{"formula": "V2CoIr", "sg": "P4/mmm, tetragonal", "xc": "DFT (r2SCAN)", "imaginary part of the dielectric constant due to interband transitions at 0.5 eV": 46, "imaginary part of the dielectric constant due to interband transitions at 0.75 eV": 33, "imaginary part of the dielectric constant due to interband transitions at 1 eV": 32, "imaginary part of the dielectric constant due to interband transitions at 1.25 eV": 40, "imaginary part of the dielectric constant due to interband transitions at 1.5 eV": 41, "imaginary part of the dielectric constant due to interband transitions at 2 eV": 44}
{"formula": "Sc2RuRh", "sg": "Fm-3m, cubic", "xc": "DFT (r2SCAN)", "imaginary part of the dielectric constant due to interband transitions at 0.5 eV": 22, "imaginary part of the dielectric constant due to interband transitions at 0.75 eV": 36, "imaginary part of the dielectric constant due to interband transitions at 1 eV": 15, "imaginary part of the dielectric constant due to interband transitions at 1.25 eV": 12, "imaginary part of the dielectric constant due to interband transitions at 1.5 eV": 16, "imaginary part of the dielectric constant due to interband transitions at 2 eV": 9.7}